DFT results

Calculations on Fe on Tb's site in TbBi2O4Br in P4/mmm with r2SCAN with HSE06 band edges (remark: 4f levels left out) yield a donor ionization energy (0/+) of 1.87 eV and an acceptor ionization energy (−/0) of 2.17 eV.
Calculations on a Nb-on-Sn substitution in chalcopyrite MgSnSb$_2$ with DD-RSH-CAM yield a donor ionization energy (0/+) of 0.98 eV.
With r2SCAN with HSE06 band edges, we obtain for a vanadium self-interstitial in tetragonal yttrium orthovanadate in I4$_1$/amd (remark: further charges may be stable) a transition level ε(4+/5+) measured down from the CBM of 4.32 eV, a transition level ε(3+/4+) measured down from the CBM of 3.53 eV, a transition level ε(2+/3+) measured from the VBM of 2.10 eV and a transition level ε(2+/3+) measured down from the CBM of 2.39 eV.
Calculations on an O self-interstitial in α-Y$_2$TiO$_5$ with r2SCAN with HSE06 band edges (remark: further charges may be stable) yield a donor ionization energy (0/+) of 5.00 eV, a transition level ε(2−/0) measured from the VBM of 2.46 eV and a transition level ε(2−/0) measured down from the CBM of 2.73 eV.